La15Ni8O32 (space group Cm) by r²SCAN+U => 2p-projected electron count per O site in the occupied bands 4.9, centroid of the occupied O 2p PDOS (E_F = 0) -3.03 eV
RbGeBr3 (space group Pna2_1) by r²SCAN+rVV10 => 4p-projected electron count per Rb site in the occupied bands 6.0, centroid of the occupied Rb 4p PDOS (E_VBM = 0) -10.70 eV, 4s-projected electron count per Ge site in the occupied bands 1.9, centroid of the occupied Ge 4s PDOS (E_VBM = 0) -6.70 eV, 4p-projected electron count per Ge site in the occupied bands 1.8, 4p-projected electron count per Br site in the occupied bands 5.4
RhSnRuO6 (space group P4_2nm) by r2SCAN => 4d-projected electron count per Rh site in the occupied bands 7.0, centroid of the occupied Rh 4d PDOS (E_F = 0) -3.19 eV, 5s-projected electron count per Sn site in the occupied bands 0.6, centroid of the occupied Sn 5s PDOS (E_F = 0) -7.52 eV, 5p-projected electron count per Sn site in the occupied bands 0.8, centroid of the occupied Sn 5p PDOS (E_F = 0) -5.61 eV
La8RuIn3 (space group P63mc) by r2SCAN => 5d-projected electron count per La site in the occupied bands 2.2, centroid of the occupied La 5d PDOS (E_F = 0) -1.44 eV, 4f-projected electron count per La site in the occupied bands 0.1, centroid of the occupied La 4f PDOS (E_F = 0) -1.18 eV, 4d-projected electron count per Ru site in the occupied bands 7.3, centroid of the occupied Ru 4d PDOS (E_F = 0) -2.17 eV